formula & symmetry & system & functional & remark & maximum drift velocity of electrons [10⁷ cm/s] & field at which electrons reach 90% of their maximum velocity [kV/cm] & drift velocity of electrons at 100 kV/cm [10⁷ cm/s] & mean energy of electrons at 100 kV/cm [eV] & mean velocity of electrons over their first 50 nm at 100 kV/cm [10⁷ cm/s] & electron mobility along the field by Monte Carlo [cm²/(V s)] \\
\hline
Ag2SiS3 & Imm2 & bands: hse06, direction: fastest, kelvin: 300, field: 100, length: 50, height: 0.57 & ensemble Monte Carlo (on r2SCAN's valleys corrected by HSE06, with an input set by hand) & with an input chosen by hand & 1.80 & 54 & 1.75 & 0.302 & 2.13 & 480 \\